Simulation summary

Task: estimate the r2SCAN+rVV10 result for rhombohedral MoS2 (0001) on top of SrWO4 (101).
Answer: separation work 0.32 J/m2, minimum distance across the interface d_min 2.84 Å and dipole-induced potential shift at the interface 0.27 eV

Q: What does r2SCAN+rVV10 give for Cs5AgPoO2 (P4/mmm)?
A: The m* of holes parallel to the (001) plane is 1.4 m₀ and the m_h* along c is 24 m₀.

Q: What does r2SCAN meta-GGA give for Sr3LaB24 (Cmmm)?
A: The CIE 1976 lightness is 58, the CIELAB a* (+ red, − green) is -4, the b* is -6 and the C* is 7.

Task: estimate the r2SCAN+rVV10 result for the (-111) facet of Cs8O(N3)3(SeO4)F (P1) (remark: perhaps lowered by a distortion).
Answer: γ_surf 0.26 J/m2

Task: estimate the r2SCAN with HSE06 band edges result for the point defect Ti_Sr in Ruddlesden-Popper strontium orthotitanate (in the growth that favours it most) (remark: further charges may be stable).
Answer: energy of formation for net charge +2 with the electron chemical potential at the VBM -4.88 eV and energy of formation for net charge +1 with the electron chemical potential at the VBM -1.50 eV

Q: What does r2SCAN+rVV10 give for amorphous Zr89La11 oxide (remark: a learned potential made the glass)?
A: The mass density is 5.532 g/cc, the modulus of elasticity in tension is 120.114 GPa, the average number of nearest neighbors per cation is 6.561, the mean bond distance is 2.183 Å and the E_form is -3.675 eV/atom.

Task: estimate the HSE06 hybrid DFT result for 3R-zirconium dichloride.
Answer: computed band gap E_g 1.39 eV

Task: estimate the r2SCAN meta-GGA result for Mg3Zn8Sn (P3m1).
Answer: 3d orbital population per Zn atom (occupied states) 10, centroid of the occupied Zn 3d PDOS (E_F = 0) -7.98 eV, 5s orbital population per Sn atom (occupied states) 1.9, centroid of the occupied Sn 5s PDOS (E_F = 0) -7.51 eV, 5p orbital population per Sn atom (occupied states) 3.7 and centroid of the occupied Sn 5p PDOS (E_F = 0) -3.87 eV

Task: estimate the r2SCAN meta-GGA result for ZrNiSiP (P4/nmm).
Answer: width of the hyperbolic region 0.00 eV and average interband contribution to Im(ε) in the 800–2500 nm range 34

Task: estimate the r2SCAN meta-GGA result for Mn5Sb (Cmmm).
Answer: total spin moment M_spin with spin–orbit coupling (SOC) 3.17 μB per formula unit

Task: estimate the r2SCAN+rVV10 result for La5Sn2Sb2 (Cmce).
Answer: net magnetic moment μ 0.00 μ_B/atom

Q: What does HSE06 hybrid DFT give for negative charge carriers (e⁻) in orthorhombic scandium molybdate?
A: The (PF/τ)_max (300 K) is 8.5 ×10¹⁰ W/(m K² s), the (PF/τ)_max (600 K) is 13 ×10¹⁰ W/(m K² s) and the (PF/τ)_max (900 K) is 15 ×10¹⁰ W/(m K² s).

Task: estimate the MS-PBEl result for SrNbPS2 (P4/mmm).
Answer: E_f -0.97 eV/atom

Q: What does r2SCAN+U give for GaCrTeO6 (P42nm)?
A: The maximum integrated spin magnetization within an atomic sphere is 2.43 μ_B and the energy by which the best altermagnetic configuration is favored over the best non-altermagnetic one is -1.4 meV per magnetic atom.

Q: What does r2SCAN meta-GGA give for ScFeAl (Imma)?
A: The magnetic polarization J is 0.39 T and the spin polarization of the density of states at the Fermi level is -31 %.

Task: estimate the r2SCAN meta-GGA result for BaSrMg2Si2 (P4mm).
Answer: lattice parameter a 4.592 Å, length of lattice vector c 7.720 Å, ρ 3.363 g/cc, average nearest-neighbour interatomic distance 2.999 Å and average distance from Mg to its 4 nearest neighbors 2.804 Å

Q: What does r2SCAN meta-GGA give for Ca3Pt3CuAs4 (Pmmm)?
A: The 5d orbital population per Pt atom (occupied states) is 9.1, the centroid of the occupied Pt 5d PDOS (E_F = 0) is -3.63 eV, the 3d orbital population per Cu atom (occupied states) is 9.7, the centroid of the occupied Cu 3d PDOS (E_F = 0) is -3.26 eV, the 4s orbital population per As atom (occupied states) is 1.7 and the centroid of the occupied As 4s PDOS (E_F = 0) is -11.87 eV.

Q: What does r2SCAN meta-GGA give for CsInS2 (R-3m)?
A: The E_f is -1.07 eV/atom.

Task: estimate the r2SCAN meta-GGA result for YRhPt (Imma).
Answer: average interband contribution to Im(ε) in the 800–2500 nm range 41

Task: estimate the HSE06 hybrid DFT result for ordered Ba0.5Sr0.5Y2O4 (Pmc21).
Answer: computed smallest direct band-gap energy E_g,dir 4.98 eV and bandgap calculated with spin–orbit coupling (SOC) 4.98 eV

Q: What does r2SCAN meta-GGA give for the point defect S_Hf in amorphous HfSiO4 (mean over sites, Fermi level at the valence band's top, against orthorhombic S8 and hcp Hf) (remark: the same calculation in HSE06 failed its lab check; a learned potential made the glass)?
A: The formation energy for q = +2 is 6.06 eV, the formation energy for q = +1 is 8.35 eV, the formation energy for q = 0 is 8.71 eV and the formation energy for q = -1 is 11.90 eV.

Q: What does r2SCAN meta-GGA give for CaTiAu2Sn2 (I-42d)?
A: The E_f is -0.58 eV/atom.

Q: What does r2SCAN+U give for LiLa2MoO6 (P21/c)?
A: The net magnetic moment μ is 0.10 μ_B/atom.

Task: estimate the r2SCAN with HSE06 band edges result for N vacancy in Ca6GaN5 (P63/mcm) (site 4d at 1/3 2/3 0) (remark: further charges may be stable).
Answer: (+2/+1) charge transition level above the VBM 1.22 eV, (+2/+1) charge transition level below the CBM 0.41 eV, (+1/0) charge transition level above the VBM 1.60 eV and (+1/0) charge transition level below the CBM 0.03 eV

Task: estimate the r2SCAN meta-GGA result for TaVCo2Ge2 (Pm).
Answer: splitting of the top two valence bands 0.00 eV

Q: What does HSE06 hybrid DFT give for Cs3Be2Br8 (R-3m)?
A: The computed single-spin-channel band gap is 6.19 eV.

Q: What does r2SCAN meta-GGA give for CaSb10O10S6 (C2/c)?
A: The Ca-site V_zz is 1.90 ×10²¹ V/m², the Ca-site field-gradient asymmetry parameter is 0.57, the absolute value of the nuclear quadrupole coupling constant of calcium is 1.88 MHz and the highest ν_NQR(Ca) is 0.388 MHz.

Q: What does HSE06 hybrid DFT give for Na3PoF (Pm-3m)?
A: The computed band gap E_g is 2.19 eV.

Q: What does r2SCAN meta-GGA give for the (10-11) facet of Y2Co3Ni (R-3m) (outermost layer half a layer of Co, subsurface Y)?
A: The m_loc of the uppermost Co sites is 1.91 μ_B.

Task: estimate the r2SCAN meta-GGA result for LiHIBr (Cm).
Answer: lattice parameter a 7.357 Å, cell length b 4.330 Å, length of lattice vector c 7.848 Å, ρ 3.279 g/cc, average nearest-neighbour interatomic distance 2.081 Å and mean shortest distance from I to any other atom 1.635 Å

Q: What does r2SCAN meta-GGA give for Ni3ZnAl2 (P4/mmm)?
A: The volume is 11.7 Å³/atom.

Q: What does phonons alone in r2SCAN, at 300 K give for YBeSi (P63/mmc) (spin-orbit: if heavy)?
A: The ρ_ph(300 K) is 16.39 μΩ·cm and the electron MFP at 300 K (r²SCAN, incl. SOC correction if any) is 9.4 nm.